Ti4CO5 in C2/m by DFT (PBEsol) → unit-cell volume (20 atoms) 213.4 Å³
Pb5SeTe4 in C2/m by PET-OMat-S (machine-learned potential) → unit-cell volume 686.8 Å³, number of formula units Z 2, volume per atom 34.34 Å³
AuCu3-type LaPb3 by PET-OMAD-S (machine-learned potential) → unit-cell volume (Z = 1) 118.0 Å³, volume per atom 29.50 Å³
AlHf2NbO8 in Cmm2 by PET-OMat-S (machine-learned potential) → unit-cell volume (Z = 2) 281.4 Å³
BaCdSeTe in R3m by DFT (PBEsol) → unit-cell volume (hexagonal axes, 12 atoms) 372.5 Å³, volume per atom 31.04 Å³
HfPdGa2 in Pnma by DFT (r2SCAN) → unit-cell volume 261.4 Å³, number of formula units Z 4
Sc2AlSi in Amm2 by DFT (r2SCAN) → unit-cell volume (Z = 2) 156.8 Å³, volume per atom 19.60 Å³
Pb4Se2STe in Cmmm by hybrid DFT (HSE06) → unit-cell volume (16 atoms) 477.9 Å³
1T-platinum diselenide in P-3m1 by PBE+rVV10L → unit-cell volume 62.29 Å³, number of atoms in the cell 3
Ba2ScPaO6 in P4/mmm by DFT (r2SCAN) → unit-cell volume (Z = 1) 158.1 Å³
GeSi2 in P3m1 by GFN1-xTB (tight binding) → unit-cell volume (Z = 2) 136.3 Å³
Ba3Al2Sn2 in Immm by PET-OMat-S (machine-learned potential) → unit-cell volume 509.2 Å³, number of formula units Z 2